First-principles data

D019 Ni3Sn by DFT (r2SCAN) => conventional cell volume 100.5 Å³, number of atoms in the cell 8
MnGa2O4 (space group C2/m, No. 12) by PET-OMat-S (machine-learned potential) (remark: not the ground state) => volume of the conventional unit cell 158.0 Å³, number of atoms in the cell 14, volume per atom 11.29 Å³
HgO (space group F-43m) by CHGNet 0.3.0 (machine-learned potential) => conventional cell volume (8 atoms) 146.1 Å³
Bi4SeS5 (space group Pm, No. 6) by PBE+D3(BJ) => unit-cell volume 259.6 Å³, number of formula units Z 1, volume per atom 25.96 Å³
Li2Zn2AsP (space group Cm) by DFT (r2SCAN) => cell volume V (24 atoms) 378.5 Å³
LuTaO4 (space group I-4m2, No. 119) by SCAN+rVV10 => volume of the unit cell 169.1 Å³, number of formula units Z 2, volume per atom 14.09 Å³
Cd2STe (space group P3m1, No. 156) by PBE+D3(BJ) => volume of the conventional unit cell 119.3 Å³, number of formula units Z 1, volume per atom 29.82 Å³
InGaSbAs (space group R3m, No. 160) by DFT (LDA) => cell volume (hexagonal axes) 335.2 Å³, number of formula units Z 3, volume per atom 27.93 Å³
ScInAl2N4 (space group R3m, No. 160) by PET-MAD-S 1.6 (machine-learned potential) => unit cell volume (hexagonal axes, 24 atoms) 242.1 Å³, volume per atom 10.09 Å³
TiPtAl (space group P63/mmc) by DFT (r2SCAN) => unit cell volume 91.51 Å³, number of formula units Z 2
MgRuGa (space group Cmcm) by WC => conventional cell volume (12 atoms) 189.2 Å³
CaRhAl4Si2 (space group P4/mmm, No. 123) by DFT (r2SCAN) => cell volume V (Z = 1) 142.3 Å³, volume per atom 17.79 Å³
HfZrTaO6 (space group P3m1) by PET-MAD-S 1.6 (machine-learned potential) => conventional cell volume (9 atoms) 95.78 Å³
Fe(O2)F2 (space group P-1, No. 2) by r2SCAN+U+rVV10 => volume of the unit cell (5 atoms) 67.45 Å³
Rb3TbS3 (space group C2/m, No. 12) by DFT (r2SCAN) => cell volume (Z = 4) 1034 Å³
FeAs (space group P6_3/mmc, No. 194) by DFT (r2SCAN) => conventional cell volume (4 atoms) 60.28 Å³